Computed values

Within PBE, L12 Pt₃Cd is found to have a total magnetic moment per formula unit of 0.00 μB.